First-principles data

## MoW<sub>9</sub>Ta<sub>2</sub> (P-3m1)
r2SCAN meta-GGA results
cell volume V: 193.8 Å³
number of formula units Z: 1

## cubic germanium monosulfide (Fm-3m)
DFT (PBEsol) results
cell volume V (Z = 4): 152.1 Å³

## Ge<sub>15</sub>OsO<sub>32</sub> (C2)
r2SCANh results
cell volume V (96 atoms): 878.4 Å³

## GeSeTe (P2<sub>1</sub>/m)
rVV10 results
cell volume V: 172.1 Å³
number of atoms in the cell: 6

## rhombohedral CoAlF6 (cobalt aluminum fluoride) (R-3, rhombohedral)
r2SCAN meta-GGA results
cell volume V (hexagonal axes): 270.3 Å³
number of formula units Z: 3

## WLi<sub>3</sub>O<sub>3</sub>F<sub>3</sub> (R3)
r2SCAN meta-GGA results
cell volume V (hexagonal axes): 307.0 Å³
number of formula units Z: 3

## GaMn<sub>6</sub>Ge (P-6m2)
DFT (PBEsol) results
cell volume V (Z = 1): 91.25 Å³

## ZnCu<sub>2</sub>V (P4/nmm)
r2SCAN meta-GGA results
cell volume V (40 atoms): 502.8 Å³

## CaZnPH (P63mc)
SevenNet-l3i5 (machine-learned potential) results
cell volume V: 136.5 Å³
number of atoms in the cell: 8

## AgZn<sub>2</sub>MgCu<sub>14</sub>Ca<sub>6</sub> (R3m)
r2SCAN meta-GGA results
cell volume V (hexagonal axes, 72 atoms): 1204 Å³

## Ba3WInP4 (P21/c)
r2SCAN meta-GGA results
cell volume V (Z = 8): 2207 Å³

## CuNiLaSi<sub>2</sub> (P4/nmm)
DFT (PBEsol) results
cell volume V (Z = 2): 160.9 Å³
volume per atom: 16.09 Å³

## Sn<sub>2</sub>Te<sub>3</sub> (R-3m)
r2SCAN+rVV10 results
cell volume V (hexagonal axes): 475.2 Å³
number of atoms in the cell: 15

## Sc<sub>3</sub>Si<sub>5</sub> (P-62m)
r2SCAN+rVV10 results
cell volume V (8 atoms): 132.7 Å³

## Ru<sub>5</sub>Zr<sub>2</sub>SiB<sub>2</sub> (P4/mbm)
r2SCAN meta-GGA results
cell volume V (20 atoms): 261.0 Å³
volume per atom: 13.05 Å³

## AuRu<sub>3</sub>Sc (P2/c)
r2SCAN meta-GGA results
cell volume V: 1257 Å³
number of formula units Z: 16

## AuFe<sub>4</sub>Ti<sub>5</sub> (P4/mmm)
AM05 results
cell volume V: 131.5 Å³
number of atoms in the cell: 10
volume per atom: 13.15 Å³

## Hg<sub>2</sub>TeSe (Cmmm)
r2SCAN+rVV10 results
cell volume V (16 atoms): 535.7 Å³

## Mn<sub>2</sub>HfAsP (P4/nmm)
DFT (PBEsol) results
cell volume V (10 atoms): 137.0 Å³

## Ba2HgSOBr2 (Cm)
HSE06 hybrid DFT results
cell volume V (14 atoms): 444.0 Å³

## tetragonal In2AlGaS4 (indium aluminum gallium sulfide) (I-42m, tetragonal)
rMS-RPBEl results
cell volume V: 384.1 Å³
number of formula units Z: 2

## CoGa2VTe6 (P63/mmc)
r2SCAN+rVV10 results
cell volume V: 538.6 Å³
number of formula units Z: 2

## Ti<sub>2</sub>Si (P6<sub>3</sub>/mmc)
DFT (PBEsol) results
cell volume V: 87.92 Å³
number of formula units Z: 2

## ZnSn4SeTe4 (I4mm)
DFT-LDA results
cell volume V (Z = 2): 558.8 Å³
volume per atom: 27.94 Å³